Calculated properties

Within r2SCAN, BaO6Ru2 in P-31m (300 K) is found to have a lattice thermal conductivity along the a axis within a single 100 nm grain of 6.3 W/(m K), a lattice thermal conductivity κL of an individual 100 nm crystallite along the b axis of 6.3 W/(m K) and a lattice thermal conductivity along the c axis within a single 100 nm grain of 2.3 W/(m K).
ordered Sr0.75Ca0.25SnO3 in Pm (600 K) was studied in r2SCAN, where its lattice thermal conductivity along the a axis within a single 100 nm grain equals 2.2 W/(m K), its lattice thermal conductivity κL of an individual 100 nm crystallite along the b axis equals 2.1 W/(m K) and its lattice thermal conductivity along the c axis within a single 100 nm grain equals 2.1 W/(m K).